Simulation summary

C12H16N2O4 in P21/c was studied in r2SCAN+rVV10, where its ΔH$_f$ equals -0.3 eV/atom.

Within a hydrogen-like model (on r2SCAN's band mass), an interstitial Cl atom (Cl$_{i}$) in ordered Hg$_{0.75}$Cd$_{0.25}$Se in Pmn2$_1$, No. 31 (remark: a hydrogen-like estimate) is found to have a defect donor level below the conduction band edge of 0.00 eV.

SrIrNiSb$_2$ in P4/nmm, No. 129 was studied in SevenNet-l3i5 (machine-learned potential) (remark: without LO-TO splitting), where its highest Γ-point phonon frequency equals 169 cm-1.

Within PBEsol, CuMnO$_2$ in R-3m, No. 166 is found to have a magnetic moment of 1.0 μB/atom.

Within r2SCAN+rVV10, Fm-3m Pd(100) on Fm-3m Yb(111), fit 3 is found to have an interfacial work of separation of 3.92 J m⁻² and a shortest interfacial contact distance of 2.66 angstrom.

LaRh4Cu in P-6m2 was studied in HSE06, where its theoretical band gap equals 0.0 eV.

(CH$_3$NH$_3$)$_2$KRuBr$_6$ in P-3m1, No. 164 was studied in HSE06, where its theoretical E$_g$^dir equals 2.05 eV.

Within r2SCAN, NiAu6 in C2/m is found to have a B of 132 GPa.

TlNiPuCl$_6$ in P-31c, No. 163 was studied in r2SCAN+U, where its convex hull distance ΔE$_{hull}$ equals 56 meV/atom and its D$_{calc}$ equals 4.37 g/cc.

WMoSe4 in P-3m1 was studied in r2SCAN+rVV10 shifted to the HSE06 gap, where its long-wavelength refractive index equals 3.53, its ε$_{inf}$ equals 12.4, its index of refraction at 589 nm equals 4.31, its Δn(λ → ∞) equals 0.711, its birefringence value (Δn) at λ = 589 nm equals 1.390 and its lowest photon energy with direct absorption coefficient α$_{dir}$ ≥ 1 μm⁻¹ equals 1.85 eV.

Within HSE06, N on S's site in NaS2 in I-42d (site 16e at 0.12 0.65 0.65) is found to have a (1+/0) CTL above the VBM of 0.68 eV, a (1+/0) CTL below the CBM of 2.41 eV, a (0/1−) CTL above the VBM of 2.10 eV and a (0/1−) CTL below the CBM of 0.99 eV.

LaAuGa$_2$Al$_4$ in P4/mmm, No. 123 was studied in PBEsol+D3, where its density of electronic states g(E) within roughly 0.2 eV on either side of the Fermi level equals 0.246 states/eV per atom.

Within r2SCAN with HSE06 band edges, an O-site vacancy (VO) in Lu$_2$WO$_6$ in P2/c, No. 13 (4g (0.35, 0.03, 0.07)) (remark: further charges may be stable) is found to have a number of unpaired electrons in the +2 charge state of 0.00, a number of unpaired electrons in the +1 charge state of 1 and a number of unpaired electrons in the 0 charge state of 0.00.

Within r2SCAN+U, Ge$_2$VO$_6$ in C2/c, No. 15 is found to have a D$_{calc}$ of 4.28 g/cc and an energy above the convex hull of competing phases of 97 meV/atom.

Sr$_4$BiAs$_2$ in I-42d, No. 122 was studied in r2SCAN+rVV10, where its Bi quadrupolar coupling constant C$_Q$ (absolute value) equals 110 MHz, its position of the highest-frequency peak in the bismuth NQR spectrum equals 18.3 MHz, its V$_{zz}$ at the As nucleus equals -5.59 ×10²¹ V/m², its electric field gradient asymmetry η at the arsenic nucleus equals 0.39, its As quadrupolar coupling constant C$_Q$ (absolute value) equals 42.0 MHz and its position of the highest-frequency peak in the arsenic NQR spectrum equals 21.5 MHz.

K2La2O(BO3)2 in P21/c was studied in r2SCAN, where its V/N equals 14 Å³/atom.

Within r2SCAN+rVV10 with HSE06 band edges, the ZrCoBi(100)/PbZrO$_3$(001) heterojunction is found to have a valence-band edge of ZrCoBi above that of PbZrO$_3$ of 1.97 eV and a conduction-band edge of ZrCoBi above that of PbZrO$_3$ of -0.27 eV.

A (01-15)-oriented surface of ThCo$_3$ in R-3m, No. 166 was studied in r2SCAN (remark: perhaps lowered by a distortion), where its surface energy σ equals 1.5 J m⁻².

Within r2SCAN+SOC, positive charge carriers (holes) in TiFe$_4$Si$_3$ in P4/mmm, No. 123 (remark: The undoped crystal's own electrons and holes change the coefficient by 10 μV/K or more up to 10¹⁹ per cm³ at 300 K, up to 10²⁰ at 600 K and up to 10²⁰ at 900 K, and the second set's often at heavier doping and lower temperature too. Those values hang on the gap, and on giving electrons and holes the same relaxation time. HSE06 gives these bands a gap of 1.10 eV) is found to have a maximum S²σ/τ at 300 K of 12 ×10¹⁰ W/(m K² s), a maximum S²σ/τ at 600 K of 33 ×10¹⁰ W/(m K² s) and a maximum S²σ/τ at 900 K of 49 ×10¹⁰ W/(m K² s).

wurtzite-stannite Ag$_2$ZnSiS$_4$ was studied in r2SCAN, where its phonon frequency ω of the mode with the highest Raman intensity equals 393 cm-1, its area fraction of the most intense Raman line in per cent equals 28, its Raman efficiency (strongest line) equals 500 ×10⁻⁹ per cm per sr, its summed Raman efficiency ΣS_i (all peaks) equals 1800 ×10⁻⁹ per cm per sr and its mean ε$_∞$ equals 5.81.

Within r2SCAN+rVV10, Cs$_3$NpPu$_3$Te$_8$ in R-3m, No. 166 is found to have an average atomic basin volume of cesium from Bader analysis of 40.6 Å³, an average atomic basin volume of neptunium from Bader analysis of 22.7 Å³, an average atomic basin volume of plutonium from Bader analysis of 23.5 Å³ and an average atomic basin volume of tellurium from Bader analysis of 49.2 Å³.

Within CAM-B3LYP, Tl$_6$SI$_4$ in P4/mnc, No. 128 (structure from r2SCAN with the rVV10 vdW correction) is found to have a theoretical band gap of 4.4 eV. When it is measured, the band gap is 2.04 eV.

Within HISS, Ti$_3$NbMoAl in I4/mmm, No. 139 (remark: without LO-TO splitting) is found to have a highest Γ-point phonon frequency of 311 cm-1.

Pd$_8$Ge$_2$Se in C2/m, No. 12 was studied in r2SCAN, where its ε$_1$ at 633 nm equals -2.9 and its absorptive part ε$_2$ of the complex permittivity for 633 nm light equals 19.